Calculated properties

Formula; Symmetry; Functional; Result
MnO(SeO₄); C2/c; r2SCAN; "volume of the conventional unit cell 334.9 Å³; number of atoms in the cell 28"
Tl₅Hf₂F₁₃; C2/m; PBE; "conventional cell volume (40 atoms) 884.8 Å³; volume per atom 22.12 Å³"
Au2In3Sn; R3m; PBEsol; "unit cell volume (hexagonal axes, Z = 3) 425.8 Å³; volume per atom 23.66 Å³"
IrSn₈; P6̄2m; r2SCAN; "cell volume (Z = 1) 232.1 Å³; volume per atom 25.78 Å³"
EuRhIn₂; Cmcm; r2SCAN; conventional cell volume (16 atoms) 365.8 Å³
CsBC₃ClF₉; P2₁3; r2SCAN; volume of the conventional unit cell (60 atoms) 914.4 Å³
NaLiCrO₃; Fddd; r²SCAN+U; volume of the unit cell (Z = 16) 904.3 Å³
AcTlTe₂; R3̄m; r2SCAN; unit-cell volume (hexagonal axes, Z = 3) 489.5 Å³
Rb₃KS₂; P4̄m2; HSE06; "cell volume (6 atoms) 228.6 Å³; volume per atom 38.10 Å³"
CuCo₂Se₄; C2/m; r2SCAN; unit cell volume (Z = 2) 239.5 Å³
Zn₃Cd₅Se₄Te₄; Cm; PBEsol; "volume of the conventional unit cell 921.1 Å³; number of formula units Z 2; volume per atom 28.78 Å³"
Na5LiCl3Br3; P1; r2SCAN; "unit-cell volume 362.9 Å³; number of formula units Z 1"